DFT results

## COSe (R3m)
rVV10 results
volume of the unit cell (hexagonal axes): 200.4 Å³
number of atoms in the cell: 9

## ScBaKPoO6 (F-43m)
r²SCAN results
cell volume: 568.4 Å³
number of atoms in the cell: 40
volume per atom: 14.21 Å³

## Si2Se (Cmcm)
r²SCAN+rVV10 results
volume of the conventional unit cell: 274.1 Å³
number of formula units Z: 4

## HgI2 (I-42d)
r²SCAN+rVV10 results
unit cell volume: 480.5 Å³
number of formula units Z: 4